First-principles data

compound	space group	system	method	remark	substitutional energy [eV]
DyRu3B2	P6/mmm	C substituting for B, 1 in 12	DFT (r2SCAN)	-	0.95
Ca4IrO6	R-3c	Ba substituting for Ca (6-fold site), 1 in 16	DFT-PBEsol	doubtful: two programs disagree under PBEsol	2.33